First-principles data

| compound | space group | theory | unit cell volume [Å³] | number of atoms in the cell | volume per atom [Å³] |
|---|---|---|---|---|---|
| Er6Pd2Pt | #189 | BEEF-vdW | 224.0 | 9 | 24.89 |